Calculated properties

Compound	Symmetry	Functional	Result	experiment
rhombohedral Cs2Hf(BO3)2	#166	r2SCAN+rVV10	ρ_calc 5.57 g cm⁻³; decomposition energy ΔEd (compound minus competing phases) -13 meV per atom; cohesive energy of the solid 6.31 eV per atom	-
RhTe	P63/mmc	DFT (PBEsol)	ρ_calc 9.828 g cm⁻³; average nearest-neighbor distance ⟨dNN⟩ 2.704 angstrom; a-axis lattice constant 4.006 angstrom; lattice constant c 5.606 angstrom; average of the 8 shortest interatomic distances from the Rh site 2.729 angstrom	a = 3.987, c = 5.661 Å (NiAs type, 298 K)
tetragonal ZrV4C4	#87	DFT (PBEsol)	ρ_calc 6.04 g cm⁻³; total DOS at the Fermi energy 0.53 per eV per atom	-
Ce2RhPt4Si3	P4/nmm	DFT (r2SCAN)	ρ_calc 11.62 g cm⁻³; decomposition energy ΔEd (compound minus competing phases) 55 meV per atom; cohesive energy of the solid 6.13 eV per atom; total DOS at the Fermi energy 0.75 per eV per atom	-
MgCu4Sn-type YMgNi4	-	DFT (PBE)	ρ_calc 6.71 g cm⁻³; decomposition energy ΔEd (compound minus competing phases) -54 meV per atom; cohesive energy of the solid 4.51 eV per atom; total DOS at the Fermi energy 0.80 per eV per atom	-
monoclinic CmBO3	#11	r2SCAN+rVV10	ρ_calc 8.53 g cm⁻³; decomposition energy ΔEd (compound minus competing phases) 27 meV per atom; cohesive energy of the solid 7.00 eV per atom	-
monoclinic Ba2CuPdO4	#11	DFT (r2SCAN)	ρ_calc 6.24 g cm⁻³; decomposition energy ΔEd (compound minus competing phases) 29 meV per atom; cohesive energy of the solid 4.74 eV per atom	-
NaMnP	P4/nmm	DFT (r2SCAN)	ρ_calc 3.22 g cm⁻³; decomposition energy ΔEd (compound minus competing phases) -161 meV per atom; cohesive energy of the solid 3.28 eV per atom	density 3.13 g/cm³ (Cu2Sb type, measured density)
monoclinic NaNiO2	-	r2SCAN+U+rVV10	ρ_calc 4.86 g cm⁻³; decomposition energy ΔEd (compound minus competing phases) -37 meV per atom	density 4.72 g/cm³ (monoclinic low-temperature form)
rhombohedral In2Mo3O12	#146	DFT (PBE)	ρ_calc 3.28 g cm⁻³; decomposition energy ΔEd (compound minus competing phases) -34 meV per atom; cohesive energy of the solid 5.46 eV per atom	-
orthorhombic InTiNbN4	#36	DFT (r2SCAN)	ρ_calc 6.62 g cm⁻³; cohesive energy of the solid 5.50 eV per atom	-
orthorhombic Y3Rh	#62	DFT (r2SCAN)	ρ_calc 5.63 g cm⁻³; decomposition energy ΔEd (compound minus competing phases) -7 meV per atom; cohesive energy of the solid 4.97 eV per atom; total DOS at the Fermi energy 0.91 per eV per atom	-
tetragonal YCo2O4	#88	DFT (r2SCAN)	ρ_calc 6.03 g cm⁻³; decomposition energy ΔEd (compound minus competing phases) 102 meV per atom; cohesive energy of the solid 5.70 eV per atom	-
BaAuF7	P-1	DFT (r2SCAN)	ρ_calc 5.89 g cm⁻³; decomposition energy ΔEd (compound minus competing phases) -49 meV per atom; cohesive energy of the solid 3.46 eV per atom	-
rhombohedral Tl2CdTe2	#166	r2SCAN+rVV10	ρ_calc 8.15 g cm⁻³; cohesive energy of the solid 2.54 eV per atom; total DOS at the Fermi energy 0.12 per eV per atom	-
orthorhombic Li3AlS3	#36	r2SCAN+rVV10	ρ_calc 1.91 g cm⁻³; cohesive energy of the solid 3.99 eV per atom	-
hexagonal Th7Ru3	#186	DFT-LDA	ρ_calc 12.66 g cm⁻³; total DOS at the Fermi energy 1.04 per eV per atom	-
betaII-Li2CoSiO4	-	r2SCAN+U	ρ_calc 3.38 g cm⁻³; decomposition energy ΔEd (compound minus competing phases) -31 meV per atom	-
NaSn4(PO4)3	R3c	r2SCAN+rVV10	ρ_calc 4.20 g cm⁻³; decomposition energy ΔEd (compound minus competing phases) -17 meV per atom; cohesive energy of the solid 5.10 eV per atom	density 4.099 g/cm³ (calculated from X-ray cell, X-ray diffraction)
orthorhombic Na2ZnF4	#55	DFT (r2SCAN)	ρ_calc 3.73 g cm⁻³; decomposition energy ΔEd (compound minus competing phases) -5 meV per atom; cohesive energy of the solid 3.85 eV per atom	-
monoclinic Hg2WO4	#15	DFT (r2SCAN)	ρ_calc 9.39 g cm⁻³; decomposition energy ΔEd (compound minus competing phases) -29 meV per atom; cohesive energy of the solid 4.39 eV per atom	-
maricite-type AgMnVO4	-	r2SCAN+U	ρ_calc 5.26 g cm⁻³; decomposition energy ΔEd (compound minus competing phases) 11 meV per atom	-
Te2I	Pbam	r2SCAN+D4	ρ_calc 6.10 g cm⁻³; decomposition energy ΔEd (compound minus competing phases) 158 meV per atom; total DOS at the Fermi energy 0.57 per eV per atom	Te2I (Pnma): density 5.86 g/cm³ (single crystal, observed density, direct density measurement)
CsCl-type LaAg	#221	DFT (PBE)	ρ_calc 7.29 g cm⁻³; decomposition energy ΔEd (compound minus competing phases) 9 meV per atom; cohesive energy of the solid 3.65 eV per atom; total DOS at the Fermi energy 1.03 per eV per atom	-